Computed values

tetragonal FeIn$_3$ in P4$_2$/mnm was studied in DFT (PBEsol), where its volume of the unit cell equals 325.3 Å³ and its number of formula units Z equals 4.
Within HISS, orthorhombic MoBiAs in Cmc2$_1$ is found to have a volume of the unit cell (12 atoms) of 241.1 Å³ and a volume per atom of 20.09 Å³.
Within r2SCAN meta-GGA, triclinic RhGe$_{13}$Si$_{17}$P in P1 is found to have a volume of the unit cell of 668.5 Å³ and a number of atoms in the cell of 32.
RbSc(SeO3)2 in P63mc was studied in BLYP, where its volume of the unit cell (20 atoms) equals 373.0 Å³ and its volume per atom equals 18.65 Å³.
YAH (YAlO$_3$) was studied in optB88-vdW, where its volume of the unit cell (10 atoms) equals 120.5 Å³ and its volume per atom equals 12.05 Å³.
Within r²SCAN+rVV10, Cu2WSe4 in I-42m is found to have a volume of the unit cell of 328.6 Å³ and a number of formula units Z of 2.
tetragonal Al$_9$PtNi$_2$ in P4/mmm was studied in DFT (PBE), where its volume of the unit cell (Z = 1) equals 174.8 Å³.
orthorhombic BaSnO$_3$ in Pnma was studied in DFT (PBEsol), where its volume of the unit cell (Z = 4) equals 359.1 Å³ and its volume per atom equals 17.96 Å³.
Within r²SCAN+rVV10, triclinic CsSnTe$_2$ in P$\bar{1}$ is found to have a volume of the unit cell (16 atoms) of 693.6 Å³ and a volume per atom of 43.35 Å³.
Cs3KLi2La2Cl12 in P-4m2 was studied in DFT (PBE), where its volume of the unit cell equals 628.5 Å³, its number of formula units Z equals 1 and its volume per atom equals 31.42 Å³.
Within r2SCAN meta-GGA, rhombohedral ZnAg in R$\bar{3}$m is found to have a volume of the unit cell (hexagonal axes) of 94.47 Å³ and a number of atoms in the cell of 6.
trigonal PbMoF$_6$ in P312 was studied in DFT (PBEsol), where its volume of the unit cell equals 136.0 Å³ and its number of atoms in the cell equals 8.
Within DFT (PBEsol), Pd2AgSn2 in P-3m1 is found to have a volume of the unit cell (5 atoms) of 96.36 Å³.
Within r²SCAN+U, Cu3VO4 in P-1 is found to have a volume of the unit cell of 92.32 Å³ and a number of formula units Z of 1.
Within DFT (PBEsol), tetragonal MnPd$_6$In in P4/mmm is found to have a volume of the unit cell of 119.4 Å³ and a number of formula units Z of 1.
triclinic AgRhF$_6$ in P$\bar{1}$ was studied in r2SCAN meta-GGA, where its volume of the unit cell equals 107.6 Å³ and its number of atoms in the cell equals 8.
Within r²SCAN+rVV10, Ag5Au3 in P2/m is found to have a volume of the unit cell (8 atoms) of 136.2 Å³.
Within PBE0, spinel CdCr$_2$Se$_4$ in Fd$\bar{3}$m is found to have a volume of the unit cell of 1262 Å³ and a number of atoms in the cell of 56.
Within SevenNet-0 (machine-learned potential), CdHfO3 in Cm is found to have a volume of the unit cell (Z = 4) of 257.5 Å³ and a volume per atom of 12.88 Å³.
Within MS0, monoclinic Rb$_3$KCa$_2$Pb$_2$ in Pm is found to have a volume of the unit cell of 426.2 Å³ and a number of formula units Z of 1.
orthorhombic Na$_3$TaS$_2$Se$_2$ in Fmm2 was studied in r2SCAN meta-GGA, where its volume of the unit cell (Z = 4) equals 790.8 Å³.
tetragonal Tl$_2$SbBi in P4/mmm was studied in PBE+D3(BJ), where its volume of the unit cell equals 118.8 Å³ and its number of formula units Z equals 1.
AlPSnS in P3m1 was studied in HSE06+D3, where its volume of the unit cell equals 99.00 Å³ and its number of atoms in the cell equals 4.
Within r2SCAN meta-GGA, CsTl2NbTe4 in I-42m is found to have a volume of the unit cell of 651.8 Å³ and a number of formula units Z of 2.
zinc-blende CdSe was studied in AFQMC, where its volume of the unit cell equals 224.7 Å³ and its number of formula units Z equals 4.
cubic Ir$_2$HgGa in Fm$\bar{3}$m was studied in vdW-DF-cx, where its volume of the unit cell (16 atoms) equals 250.8 Å³.
trigonal MgZnSe$_2$ in P3m1 was studied in PET-OMAD-S (machine-learned potential), where its volume of the unit cell (4 atoms) equals 96.98 Å³.
Within PET-OMAD-S (machine-learned potential), tetragonal SiGeO$_4$ in I$\bar{4}$m2 is found to have a volume of the unit cell of 114.6 Å³, a number of formula units Z of 2 and a volume per atom of 9.548 Å³.
hexagonal LaNi$_3$Cu$_2$ in P6/mmm was studied in DFT (PBEsol), where its volume of the unit cell equals 84.96 Å³ and its number of atoms in the cell equals 6.
Within mBEEF, NaAsSe2 in R-3m is found to have a volume of the unit cell (hexagonal axes) of 273.2 Å³ and a number of atoms in the cell of 12.
Within DFT (PBE), BiAlMg₁₀ in C2, #5 is found to have a volume of the unit cell of 550.4 Å³ and a number of atoms in the cell of 24.
Within DFT (PBEsol), tetragonal LaCuOS in P4/nmm is found to have a volume of the unit cell of 129.9 Å³ and a number of formula units Z of 2.